Calculated properties

At the r²SCAN+rVV10 level, CsHI in #71 shows an energy above the convex hull of 76 meV atom⁻¹, an energy of cohesion of 2.65 eV per atom, a density of 3.45 g cm⁻³ and a heat of formation with spin-orbit effects included of -1.118 eV per atom.

According to HSE06 with spin–orbit coupling, holes in ZnSbF7 in Imma has a Seebeck coefficient at 300 K and a carrier concentration of 1e+18 cm⁻³ of 597 uV/K, a Seebeck coefficient at 300 K and a carrier concentration of 1e+19 cm⁻³ of 399 uV/K, a Seebeck coefficient at 300 K and a carrier concentration of 1e+20 cm⁻³ of 212 uV/K and a Seebeck coefficient at 300 K and a carrier concentration of 1e+21 cm⁻³ of 73 uV/K.